DFT results

Task: estimate the DFT (PBEsol) result for tetragonal YFe2Si2 in I4/mmm.
Answer: unit cell volume 145.7 Å³ and number of atoms in the cell 10

Task: estimate the DFT (PBEsol) result for rhombohedral RbAlIn2I6 in R3.
Answer: unit cell volume (hexagonal axes) 1277 Å³ and number of atoms in the cell 30

Task: estimate the DFT (r2SCAN) result for hexagonal YMgZn in P-62m.
Answer: unit cell volume (Z = 3) 203.3 Å³

Task: estimate the r2SCAN+rVV10 result for orthorhombic BaEr2Se4 in Pnma.
Answer: unit cell volume (28 atoms) 783.7 Å³

Task: estimate the DFT (r2SCAN) result for cubic Ba2PSbO6 in Fm-3m.
Answer: unit cell volume (Z = 4) 525.6 Å³

Task: estimate the r2SCAN+U result for cubic Cu2SiF6 in Pa-3.
Answer: unit cell volume (Z = 4) 475.6 Å³

Task: estimate the r2SCAN+rVV10 result for pilsenite (Bi4Te3) in R-3m.
Answer: unit cell volume (hexagonal axes, Z = 3) 727.4 Å³

Task: estimate the PET-OMAD-S (machine-learned potential) result for tetragonal TaRh2Al in P4/mmm.
Answer: unit cell volume (Z = 1) 57.08 Å³

Q: What does optB88-vdW give for tetragonal MgLi2SiSe4 in I-42m?
A: The unit cell volume is 382.0 Å³ and the number of formula units Z is 2.

Task: estimate the DFT (r2SCAN) result for monoclinic Sc2GeTe4 in C2/m.
Answer: unit cell volume 421.3 Å³ and number of atoms in the cell 14

Q: What does DFT (PBEsol) give for rhombohedral ScNaSe2 in R3m?
A: The unit cell volume (hexagonal axes) is 299.7 Å³ and the number of formula units Z is 3.

Q: What does DFT (PBE) give for rhombohedral NaHg4Sb3 in R-3m?
A: The unit cell volume (hexagonal axes, Z = 3) is 767.5 Å³ and the volume per atom is 31.98 Å³.